- Ca3Ga2P4 in C2/c, negative charge carriers (e⁻): HSE06 + SOC Seebeck coefficient S at T = 900 K and doping concentration 1e+18 cm⁻³ -749 μV/K, Seebeck coefficient S at T = 900 K and doping concentration 1e+19 cm⁻³ -551 μV/K, Seebeck coefficient S at T = 900 K and doping concentration 1e+20 cm⁻³ -356 μV/K, Seebeck coefficient S at T = 900 K and doping concentration 1e+21 cm⁻³ -173 μV/K
- Cd2UO5 in C2/c, negative charge carriers (e⁻): HSE06 + SOC (remark: The electrons are so heavy that they may hop rather than move in bands, which the calculation assumes) Seebeck coefficient S at T = 900 K and doping concentration 1e+18 cm⁻³ -832 μV/K, Seebeck coefficient S at T = 900 K and doping concentration 1e+19 cm⁻³ -633 μV/K, Seebeck coefficient S at T = 900 K and doping concentration 1e+20 cm⁻³ -435 μV/K, Seebeck coefficient S at T = 900 K and doping concentration 1e+21 cm⁻³ -233 μV/K
- C6H6N4O3Pb in P-1, p-type conduction: HSE06 + SOC Seebeck coefficient S at T = 900 K and doping concentration 1e+18 cm⁻³ 773 μV/K, Seebeck coefficient S at T = 900 K and doping concentration 1e+19 cm⁻³ 574 μV/K, Seebeck coefficient S at T = 900 K and doping concentration 1e+20 cm⁻³ 375 μV/K, Seebeck coefficient S at T = 900 K and doping concentration 1e+21 cm⁻³ 174 μV/K
- CaIr2B2 in Fddd, negative charge carriers (e⁻): r2SCAN + SOC (remark: The undoped crystal's own electrons and holes change the coefficient by 10 μV/K or more up to 10²¹ per cm³ at 300 K, up to 10²¹ at 600 K and up to 10²¹ at 900 K, and the second set's often at heavier doping and lower temperature too. Those values, of which some even have their sign reversed, hang on the overlap, and on giving electrons and holes the same relaxation time. r2SCAN can close a real gap. HSE06 gives these bands no gap) Seebeck coefficient S at T = 900 K and doping concentration 1e+18 cm⁻³ 30 μV/K, Seebeck coefficient S at T = 900 K and doping concentration 1e+19 cm⁻³ 30 μV/K, Seebeck coefficient S at T = 900 K and doping concentration 1e+20 cm⁻³ 29 μV/K, Seebeck coefficient S at T = 900 K and doping concentration 1e+21 cm⁻³ 15 μV/K
- PtAu2F6 in P2_1/c, negative charge carriers (e⁻): r2SCAN + SOC (remark: The undoped crystal's own electrons and holes change the coefficient by 10 μV/K or more up to 10¹⁹ per cm³ at 600 K and up to 10²⁰ at 900 K, and the second set's often at heavier doping and lower temperature too. Those values, of which some even have their sign reversed, hang on the gap, and on giving electrons and holes the same relaxation time. r2SCAN usually makes a gap too narrow. HSE06 gives these bands a gap of 1.52 eV) Seebeck coefficient S at T = 900 K and doping concentration 1e+18 cm⁻³ 30 μV/K, Seebeck coefficient S at T = 900 K and doping concentration 1e+19 cm⁻³ -81 μV/K, Seebeck coefficient S at T = 900 K and doping concentration 1e+20 cm⁻³ -345 μV/K, Seebeck coefficient S at T = 900 K and doping concentration 1e+21 cm⁻³ -186 μV/K
- K2NiF4-type Sr2ZrO4, p-type conduction: HSE06 + SOC Seebeck coefficient S at T = 900 K and doping concentration 1e+18 cm⁻³ 785 μV/K, Seebeck coefficient S at T = 900 K and doping concentration 1e+19 cm⁻³ 587 μV/K, Seebeck coefficient S at T = 900 K and doping concentration 1e+20 cm⁻³ 390 μV/K, Seebeck coefficient S at T = 900 K and doping concentration 1e+21 cm⁻³ 203 μV/K
- Y3PO3 in C2/m, electrons: r2SCAN + SOC Seebeck coefficient S at T = 900 K and doping concentration 1e+18 cm⁻³ -790 μV/K, Seebeck coefficient S at T = 900 K and doping concentration 1e+19 cm⁻³ -595 μV/K, Seebeck coefficient S at T = 900 K and doping concentration 1e+20 cm⁻³ -397 μV/K, Seebeck coefficient S at T = 900 K and doping concentration 1e+21 cm⁻³ -203 μV/K
- YScN2 in R-3m, p-type conduction: r2SCAN + SOC (remark: The undoped crystal's own electrons and holes change the coefficient by 10 μV/K or more up to 10¹⁹ per cm³ at 600 K and up to 10¹⁹ at 900 K, and the second set's often at heavier doping and lower temperature too. Those values, of which some even have their sign reversed, hang on the gap, and on giving electrons and holes the same relaxation time. r2SCAN usually makes a gap too narrow. HSE06 gives these bands a gap of 0.94 eV) Seebeck coefficient S at T = 900 K and doping concentration 1e+18 cm⁻³ -100 μV/K, Seebeck coefficient S at T = 900 K and doping concentration 1e+19 cm⁻³ 104 μV/K, Seebeck coefficient S at T = 900 K and doping concentration 1e+20 cm⁻³ 263 μV/K, Seebeck coefficient S at T = 900 K and doping concentration 1e+21 cm⁻³ 115 μV/K
- Se2S in P21, electrons: r2SCAN + SOC Seebeck coefficient S at T = 900 K and doping concentration 1e+18 cm⁻³ -764 μV/K, Seebeck coefficient S at T = 900 K and doping concentration 1e+19 cm⁻³ -566 μV/K, Seebeck coefficient S at T = 900 K and doping concentration 1e+20 cm⁻³ -369 μV/K, Seebeck coefficient S at T = 900 K and doping concentration 1e+21 cm⁻³ -182 μV/K
- BaLaCuSeS2 in Cmcm, p-type conduction: r2SCAN + SOC Seebeck coefficient S at T = 900 K and doping concentration 1e+18 cm⁻³ 766 μV/K, Seebeck coefficient S at T = 900 K and doping concentration 1e+19 cm⁻³ 569 μV/K, Seebeck coefficient S at T = 900 K and doping concentration 1e+20 cm⁻³ 373 μV/K, Seebeck coefficient S at T = 900 K and doping concentration 1e+21 cm⁻³ 192 μV/K
- Bi2Ge2Se5 in P-3m1, negative charge carriers (e⁻): HSE06 + SOC Seebeck coefficient S at T = 900 K and doping concentration 1e+19 cm⁻³ -175 μV/K, Seebeck coefficient S at T = 900 K and doping concentration 1e+20 cm⁻³ -166 μV/K
- Mg3CdTe4 in P-43m, electrons: r2SCAN + SOC Seebeck coefficient S at T = 900 K and doping concentration 1e+18 cm⁻³ -460 μV/K, Seebeck coefficient S at T = 900 K and doping concentration 1e+19 cm⁻³ -271 μV/K, Seebeck coefficient S at T = 900 K and doping concentration 1e+20 cm⁻³ -129 μV/K
- BaTe2 in Pnma, holes: r2SCAN + SOC (remark: The undoped crystal's own electrons and holes change the coefficient by 10 μV/K or more up to 10¹⁸ per cm³ at 600 K and up to 10¹⁹ at 900 K, and the second set's often at heavier doping and lower temperature too. Those values, of which some even have their sign reversed, hang on the gap, and on giving electrons and holes the same relaxation time. r2SCAN usually makes a gap too narrow. HSE06 gives these bands a gap of 0.76 eV) Seebeck coefficient S at T = 900 K and doping concentration 1e+18 cm⁻³ -96 μV/K, Seebeck coefficient S at T = 900 K and doping concentration 1e+19 cm⁻³ 133 μV/K, Seebeck coefficient S at T = 900 K and doping concentration 1e+20 cm⁻³ 288 μV/K, Seebeck coefficient S at T = 900 K and doping concentration 1e+21 cm⁻³ 112 μV/K
- ScSbSe3 in P2_1/m, negative charge carriers (e⁻): HSE06 + SOC Seebeck coefficient S at T = 900 K and doping concentration 1e+18 cm⁻³ -599 μV/K, Seebeck coefficient S at T = 900 K and doping concentration 1e+19 cm⁻³ -423 μV/K, Seebeck coefficient S at T = 900 K and doping concentration 1e+20 cm⁻³ -229 μV/K, Seebeck coefficient S at T = 900 K and doping concentration 1e+21 cm⁻³ -90 μV/K
- Bi2O3 in P-42_1c, p-type conduction: HSE06 + SOC Seebeck coefficient S at T = 900 K and doping concentration 1e+18 cm⁻³ 847 μV/K, Seebeck coefficient S at T = 900 K and doping concentration 1e+19 cm⁻³ 649 μV/K, Seebeck coefficient S at T = 900 K and doping concentration 1e+20 cm⁻³ 451 μV/K, Seebeck coefficient S at T = 900 K and doping concentration 1e+21 cm⁻³ 254 μV/K
- apatite Ca5(PO4)3F, negative charge carriers (e⁻): r2SCAN + SOC Seebeck coefficient S at T = 900 K and doping concentration 1e+18 cm⁻³ -557 μV/K, Seebeck coefficient S at T = 900 K and doping concentration 1e+19 cm⁻³ -360 μV/K, Seebeck coefficient S at T = 900 K and doping concentration 1e+20 cm⁻³ -174 μV/K, Seebeck coefficient S at T = 900 K and doping concentration 1e+21 cm⁻³ -50 μV/K
- ZrRhBi in F-43m, holes: r2SCAN + SOC (remark: The undoped crystal's own electrons and holes change the coefficient by 10 μV/K or more up to 10¹⁸ per cm³ at 900 K, and the second set's often at heavier doping and lower temperature too. Those values hang on the gap, and on giving electrons and holes the same relaxation time. HSE06 gives these bands a gap of 1.25 eV) Seebeck coefficient S at T = 900 K and doping concentration 1e+18 cm⁻³ 540 μV/K, Seebeck coefficient S at T = 900 K and doping concentration 1e+19 cm⁻³ 486 μV/K, Seebeck coefficient S at T = 900 K and doping concentration 1e+20 cm⁻³ 296 μV/K, Seebeck coefficient S at T = 900 K and doping concentration 1e+21 cm⁻³ 144 μV/K
- pyrite-type PtBi2, p-type conduction: HSE06 + SOC Seebeck coefficient S at T = 900 K and doping concentration 1e+18 cm⁻³ 9 μV/K, Seebeck coefficient S at T = 900 K and doping concentration 1e+19 cm⁻³ 10 μV/K, Seebeck coefficient S at T = 900 K and doping concentration 1e+20 cm⁻³ 13 μV/K, Seebeck coefficient S at T = 900 K and doping concentration 1e+21 cm⁻³ 30 μV/K
- LiCaGaN2 in P2_1/c, p-type conduction: r2SCAN + SOC Seebeck coefficient S at T = 900 K and doping concentration 1e+18 cm⁻³ 762 μV/K, Seebeck coefficient S at T = 900 K and doping concentration 1e+19 cm⁻³ 564 μV/K, Seebeck coefficient S at T = 900 K and doping concentration 1e+20 cm⁻³ 367 μV/K, Seebeck coefficient S at T = 900 K and doping concentration 1e+21 cm⁻³ 178 μV/K
- Pb2ZrTiO6 in I4mm, holes: r2SCAN + SOC Seebeck coefficient S at T = 900 K and doping concentration 1e+18 cm⁻³ 645 μV/K, Seebeck coefficient S at T = 900 K and doping concentration 1e+19 cm⁻³ 447 μV/K, Seebeck coefficient S at T = 900 K and doping concentration 1e+20 cm⁻³ 255 μV/K, Seebeck coefficient S at T = 900 K and doping concentration 1e+21 cm⁻³ 105 μV/K
- Ba(IO3)2 in C2/c, negative charge carriers (e⁻): HSE06 + SOC Seebeck coefficient S at T = 900 K and doping concentration 1e+18 cm⁻³ -721 μV/K, Seebeck coefficient S at T = 900 K and doping concentration 1e+19 cm⁻³ -522 μV/K, Seebeck coefficient S at T = 900 K and doping concentration 1e+20 cm⁻³ -324 μV/K, Seebeck coefficient S at T = 900 K and doping concentration 1e+21 cm⁻³ -129 μV/K
- KSbP2S6 in P21, electrons: HSE06 + SOC Seebeck coefficient S at T = 900 K and doping concentration 1e+18 cm⁻³ -734 μV/K, Seebeck coefficient S at T = 900 K and doping concentration 1e+19 cm⁻³ -536 μV/K, Seebeck coefficient S at T = 900 K and doping concentration 1e+20 cm⁻³ -337 μV/K, Seebeck coefficient S at T = 900 K and doping concentration 1e+21 cm⁻³ -136 μV/K
- Ba2HfSe4 in I4/mmm, negative charge carriers (e⁻): r2SCAN + SOC (remark: The undoped crystal's own electrons and holes change the coefficient by 10 μV/K or more up to 10¹⁸ per cm³ at 900 K, and the second set's often at heavier doping and lower temperature too. Those values hang on the gap, and on giving electrons and holes the same relaxation time. r2SCAN usually makes a gap too narrow. HSE06 gives these bands a gap of 1.12 eV) Seebeck coefficient S at T = 900 K and doping concentration 1e+18 cm⁻³ -378 μV/K, Seebeck coefficient S at T = 900 K and doping concentration 1e+19 cm⁻³ -326 μV/K, Seebeck coefficient S at T = 900 K and doping concentration 1e+20 cm⁻³ -137 μV/K
- N-Nb2O5 in C2/m, electrons: r2SCAN + SOC Seebeck coefficient S at T = 900 K and doping concentration 1e+18 cm⁻³ -594 μV/K, Seebeck coefficient S at T = 900 K and doping concentration 1e+19 cm⁻³ -396 μV/K, Seebeck coefficient S at T = 900 K and doping concentration 1e+20 cm⁻³ -203 μV/K, Seebeck coefficient S at T = 900 K and doping concentration 1e+21 cm⁻³ -48 μV/K